Simulation summary

orthorhombic Ba3P4(010)/orthorhombic MgSiN2(100) interface by r²SCAN+rVV10 => interface separation energy 1.06 J/m², minimum distance across the interface d_min 1.75 Å, interface dipole potential -0.96 eV
Immm K2PtS2(011) on F-43m GaAs(100) by r²SCAN+rVV10 => interface separation energy 0.657 J/m², minimum distance across the interface d_min 2.52 Å, interface dipole potential -2.65 eV
triclinic HfZrO4(101) [baddeleyite (-101)]/cubic SrF2(110) interface by r²SCAN+rVV10 => interface separation energy 1.27 J/m², minimum distance across the interface d_min 2.09 Å, interface dipole potential 1.84 eV
cubic ThN(100)/orthorhombic Sr2Sn(100) interface by r²SCAN+rVV10 (remark: this method failed a lab check: work of separation) => interface separation energy 0.944 J/m²
tetragonal Sr4P2O(001)/orthorhombic SrY2O4(001) interface by r²SCAN+rVV10 => interface separation energy 0.84 J/m², minimum distance across the interface d_min 2.48 Å, interface dipole potential 0.03 eV
hexagonal Ti(0001)/monoclinic LiTa3O8(110) interface by r²SCAN+rVV10 (remark: this method failed a lab check: work of separation) => interface separation energy 3.04 J/m²
cubic KTaO3(110)/cubic BaSnO3(110) interface, coincidence cell 2 by r²SCAN+rVV10 => interface separation energy 3.11 J/m², minimum distance across the interface d_min 1.98 Å, interface dipole potential 0.335 eV
rhombohedral SnSb2Te4(0001)/cubic RbCaF3(100) interface by r²SCAN+rVV10 => interface separation energy 0.224 J/m², minimum distance across the interface d_min 3.40 Å, interface dipole potential 0.154 eV
P42/mnm SnO2(110) on I4/mmm Ca4Sb2O(001) by r²SCAN+rVV10 => interface separation energy 1.18 J/m², minimum distance across the interface d_min 2.22 Å, interface dipole potential 1.45 eV
Fm-3m Ag(110) on Pnma LaGaO3(100) by r²SCAN+rVV10 (remark: this method failed a lab check: work of separation) => interface separation energy 0.976 J/m²
SiC(11−20) (4H structure)/Sb(0001) interface by r²SCAN+rVV10 (remark: this method failed its lab check) => work of interfacial separation per unit area 0.84 J/m², contact angle 0 deg
cubic Pt(110)/monoclinic LaTaO4(100) interface by r²SCAN+rVV10 (remark: this method failed a lab check: work of separation) => interface separation energy 1.75 J/m²